Calculated properties

When ordered ZnSnAs0.5Sb1.5 in C2, no. 5 is calculated with vdW-DF3-opt2, the average volume per atom is 30.2 Å^3/atom.

We ran rigid-ion Morse (force field) on BaSrSnTiO6 in F-43m, no. 216 and found that its average volume per atom is 13.1 Å^3/atom.